| formula | space group | method | result |
|---|---|---|---|
| orthorhombic Hf$_{2}$ZrW$_{2}$N$_{5}$ | Imm2, no. 44 | LDA | volume of the unit cell (Z = 2) 214.0 Å³; volume per atom 10.70 Å³ |
| monoclinic Pd$_{3}$AuB | C2/m, no. 12 | r2SCAN | volume of the unit cell (Z = 4) 285.4 Å³ |
| InSn7 | I-42m | r2SCAN | volume of the unit cell (Z = 2) 440.8 Å³ |
| LiBeN | R-3m | r2SCAN | volume of the unit cell (hexagonal axes, 18 atoms) 127.1 Å³; volume per atom 7.060 Å³ |
| orthorhombic V$_{6}$Pd$_{2}$CuAu | Amm2, no. 38 | HSE06 | volume of the unit cell 274.7 Å³; number of formula units Z 2; volume per atom 13.73 Å³ |
| monoclinic MoWReS$_{5}$Te | Cm, no. 8 | LDA | volume of the unit cell (18 atoms) 329.2 Å³ |
| monoclinic W$_{3}$MoS$_{6}$O$_{2}$ | Cm, no. 8 | PET-MAD-S 1.6+D3(BJ) (machine-learned potential) | volume of the unit cell (24 atoms) 399.5 Å³; volume per atom 16.65 Å³ |
| orthorhombic Rb$_{2}$LiCl$_{3}$ | Cmcm, no. 63 | r2SCAN+rVV10 | volume of the unit cell 654.7 Å³; number of formula units Z 4; volume per atom 27.28 Å³ |
| tetragonal Ta$_{5}$Ge$_{3}$ | I4/mcm, no. 140 | PET-MAD (a learned potential that was trained on r2SCAN), at its own relaxed structure and not DFT's | volume of the unit cell 528.3 Å³; number of atoms in the cell 32 |
| rhombohedral GaAlO$_{3}$ | R$\bar{3}$, no. 148 | r2SCAN | volume of the unit cell (hexagonal axes) 271.8 Å³; number of formula units Z 6; volume per atom 9.060 Å³ |
| orthorhombic Ba$_{2}$Ni$_{3}$Ga | Pmm2, no. 25 | r2SCAN | volume of the unit cell 140.2 Å³; number of atoms in the cell 6 |
| orthorhombic SiC | Pmm2, no. 25 | PBE | volume of the unit cell (Z = 4) 85.93 Å³; volume per atom 10.74 Å³ |